Simulation summary

Task: estimate the r2SCAN+D4 result for Se substituting for S (site 6 of 8) in CdZn7S8 [Pm] (1 in 16).
Answer: substitution energy 0.48 eV

Q: What does HSE06 give for Ge substituting for N (site 2 of 2) in Mg3N2 [Ia-3] (1 in 16)?
A: The substitution energy is 5.27 eV.

Task: estimate the vdW-DF-cx result for a Sc atom occupying a Zr lattice site in orthorhombic YZnZr [Cmcm] (1 in 12) (remark: doubtful: it includes the strain energy of another functional's geometry).
Answer: substitution energy -0.20 eV

Task: estimate the MACE-MPA-0+D3(BJ) (machine-learned potential) result for an In atom occupying a Hf lattice site in monoclinic HfO5Y2 [C2/c] (1 in 4).
Answer: substitution energy 6.72 eV